DFT results

1. C₂Y₃ (R3̄m): r2SCAN lattice constant a 3.632 angstrom, length of lattice vector c 28.16 angstrom, theoretical density 4.500 g/cm3, average nearest-neighbour interatomic distance 2.435 angstrom, shortest C–neighbor distance in the first coordination shell 2.385 angstrom, d_max from C to its first coordination shell 2.635 angstrom
2. MgSb₂Te₄ (R3̄m): AFQMC on cohesion (against r²SCAN+rVV10) change in cohesive energy on going from DFT to auxiliary-field QMC -0.10 eV per atom
3. Al₄Co (Cmmm): G0W0 from r²SCAN inelastic lifetime τ of 2 eV electrons in the G0W0 approximation 11.4 fs, inelastic mean free path (IMFP) of 2 eV electrons from G₀W₀ 10.0 nm, inelastic mean free path (IMFP) of 5 eV electrons from G₀W₀ 2.7 nm, τh at 2 eV (G₀W₀) 8.5 fs, hole λ_inel (2 eV, G₀W₀) 2.0 nm
4. Ca₂SrZn (P4mm): PBEsol formation enthalpy -0.1 eV per atom
5. MnNiPdPt (P2/m): MACE-MPA-0 (machine-learned potential) formation enthalpy -0.2 eV per atom
6. Ge₂STe (P2₁/m), (010) face, 10.0 Å film: r2SCAN γ_surf 0.2 J m⁻²
7. Ga₅In (Cmmm): r2SCAN CIE L* 97, a* 0.00, b* coordinate in CIELAB colour space 0.00, C* 0.00
8. As₄MoV (Cm): r²SCAN + spin-orbit coupling magnetic anisotropy constant K 0.0053 MJ/m³, E_MCA 0.0033 meV per magnetic atom, net spin magnetization 0.08 T
9. LiSrGaN2 (C2/m): r2SCAN elastic modulus c44 61.8 GPa, elastic modulus c55 66.6 GPa, elastic modulus c66 78.7 GPa, elastic modulus c15 0.3 GPa, elastic modulus c25 4.1 GPa, elastic modulus c35 -10.4 GPa
10. AgZn2In2 (P4/mbm): r2SCAN silver electric field gradient (Vzz) 4.90 ×10²¹ V/m², η of the EFG at Ag 0.00, zinc electric field gradient (Vzz) 1.36 ×10²¹ V/m², η of the EFG at Zn 0.32, magnitude of e²qQ/h at the Zn site 4.03 MHz, highest NQR transition frequency for Zn 1.18 MHz
11. cubic titanium nitride (100)/monoclinic arsenic telluride (001) interface: r²SCAN+rVV10 (remark: this method failed a lab check: work of separation) ideal work of separation 0.920 J m⁻²
12. C₄Cr₅N (Amm2): PBEsol net spin moment 0.0 Bohr magnetons per atom
13. As₂CaMnRh (I4̄m2): r2SCAN average spin moment ms per Mn site including the moments it induces 3.82 μ_B
14. TiVW6 (P4/mmm): r2SCAN vanadium electric field gradient (Vzz) -0.38 ×10²¹ V/m², η of the EFG at V 0.00, magnitude of e²qQ/h at the V site 0.473 MHz, highest NQR transition frequency for V 0.101 MHz
15. Ba₂FeO₅Sc (P2₁/m): r²SCAN+U and HSE06 optical permittivity ε_opt 4.01, ε_ionic 16.1, refractive index n 2.00, birefringence 0.021, optical reflectivity at photon energies below Eg 0.112, high-frequency polarizability α∞ 16.7 Å³ per formula unit
16. FePZr (Pnma): r2SCAN d ln M/d ln V 1.68, bulk modulus (K) 156 GPa